| Formula | Symmetry | Functional | Remark | Result |
|---|---|---|---|---|
| Cu2Al2O5 | R-3m | r2SCAN meta-GGA | the magnetic order is undecided | largest atomic moment 0.67 μB; magnetisation 0.26 T; size of the spin polarisation at Fermi level 100 %; lead of parallel spins over the best other order -1 meV per magnetic atom |
| Ca1 Co3 Cu5 | P3m1, #156 | r2SCAN meta-GGA | the magnetic order is undecided | largest atomic moment 1.97 μB; magnetisation 0.53 T; size of the spin polarisation at Fermi level 30 %; lead of parallel spins over the best other order 0.0 meV per magnetic atom |
| Mn2CuGa | P4/mmm | r2SCAN meta-GGA | - | largest atomic moment 3.70 μB; magnetisation 0.00 T; size of the spin polarisation at Fermi level 0.00 %; lead of parallel spins over the best other order -18 meV per magnetic atom |
| Bi2RuO7 | P-1 | r²SCAN+rVV10 | - | largest atomic moment 0.63 μB; magnetisation 0.00 T; lead of parallel spins over the best other order -85 meV per magnetic atom |
| Ca9 N2 Sn3 | P-3m1, #164 | r2SCAN meta-GGA | - | largest atomic moment 0.02 μB; magnetisation 0.03 T |
| RuV2O6 | P21/c | r²SCAN+U | - | largest atomic moment 1.00 μB; magnetisation 0.00 T; size of the spin polarisation at Fermi level 100 %; lead of parallel spins over the best other order -81 meV per magnetic atom |
| Fe2 Mn1 Se4 | Pban, #50 | r²SCAN+rVV10 | - | largest atomic moment 4.04 μB; magnetisation 0.00 T; lead of parallel spins over the best other order -408.1 meV per magnetic atom |
| Cl5 Yb1 Zn1 | P-1, #2 | r2SCAN meta-GGA | - | largest atomic moment 0.86 μB; magnetisation 0.00 T; lead of parallel spins over the best other order -2.2 meV per magnetic atom |
| Er16Ru3Rh3Pt42 | R3m | r2SCAN meta-GGA | 4f moments left out; the magnetic order is undecided | largest atomic moment 0.65 μB; magnetisation 0.03 T; size of the spin polarisation at Fermi level 2 %; lead of parallel spins over the best other order 1 meV per magnetic atom |
| Co4GaGe3 | R3 | r2SCAN meta-GGA | - | largest atomic moment 0.89 μB; magnetisation 0.36 T; size of the spin polarisation at Fermi level 100 %; lead of parallel spins over the best other order 15 meV per magnetic atom |
| Co4 P4 Sc3 | Immm, #71 | r2SCAN meta-GGA | - | largest atomic moment 0.54 μB; magnetisation 0.00 T; size of the spin polarisation at Fermi level 0.00 %; lead of parallel spins over the best other order -8 meV per magnetic atom |
| Ca1 Cu3 O12 Tc4 | Im-3, #204 | r²SCAN+U+rVV10 | the magnetic order is undecided | largest atomic moment 1.47 μB; magnetisation 0.00 T |